At the r²SCAN level, a Ni$_{3}$Si contact on AlGaN$_{2}$(10-10) shows an interfacial energy γ of 2.17 J m⁻².
According to HSE, In on Cd's site in CdAlSbS (space group R3m) (remark: further charges may be stable) has a (+/0) level relative to the valence band maximum of 1.02 eV and a (+/0) level's depth below the conduction band minimum of 0.02 eV.
At the r2SCAN+rVV10 level, cubic TmAu(110) on a monoclinic SrBi$_{2}$O$_{4}$(100) substrate shows a minimum atom–atom distance between film and substrate of 2.10 angstrom and an interface dipole barrier of 1.48 eV.
According to GGA-PBEsol, rocksalt lead selenide (+1.8% shear strain between [001] and [110]) has a strain-induced change in total energy of 0.501 meV/atom and a shearing stress (τ) of 0.316 GPa.
At the r²SCAN level, Ag2PS3 (space group P21/c) shows a heat of formation of -0.27 eV atom⁻¹.
At the PET-MAD-S 1.6 (machine-learned potential) level, YRh4P3 (space group P4/mmm) shows a lowest ω$_{opt}$(Γ) (< 0 if imaginary) of 86.66 cm-1.
At the r²SCAN level, Hf$_{4}$Ni$_{15}$Sn (space group #123) shows a Re(ε) at 633 nm of 3.7 and an imaginary part of the dielectric function at 633 nm of 34.
According to r2SCAN+D3(BJ), bromine pentafluoride (BrF$_{5}$) (space group #36) (at 3 GPa) has a lowest ω$_{opt}$(Γ) (< 0 if imaginary) of -53.13 cm-1.
At the HSE level, TlPbSbBr6 (space group P-31c) shows a computed smallest valence-to-conduction band separation at the same k-point of 2.71 eV, a computed band gap in the presence of spin-orbit coupling of 2.44 eV and a computed lowest direct energy gap with spin–orbit effects of 2.44 eV.
At the SCAN+rVV10 level, Hf$_{2}$Nb$_{2}$Si$_{4}$TaTi (space group #10) shows an average volume per atom of 16.1 Å³/atom.
At the r²SCAN level, orthorhombic Sn$_{6}$Fe$_{2}$Mn$_{4}$Er (space group Cmm2, No. 35) shows an incompressibility of 77 GPa.
At the DFT-LDA level, UAs2 (space group P4/nmm) shows a heat of formation of -0.59 eV atom⁻¹. Experimentally, it has a formation enthalpy of -251 kJ/mol (298 K).